{"formula": "trigonal ordered In0.5Ga0.5Se0.5Te0.5", "sg": "P3m1", "case": "sheet, 3 layers", "xc": "PET-MAD-S 1.6+D3(BJ) (machine-learned potential)", "energy of cleavage [J/m^2]": 0.32}
{"formula": "TiSn3S2Se6", "sg": "Cm", "case": "sheet, 2 layers", "xc": "rVV10", "energy of cleavage [J/m^2]": 0.40}